DFT results

1. Ni4 Pr3 Si4 (space group Immm, #71), gap: HSE06, wavelength: 193, period: 100, width: 30, height: 150: r2SCAN, with independent particles film refractive index at 193 nm 1.79, imaginary part of the film's refractive index at 193 nm 2.12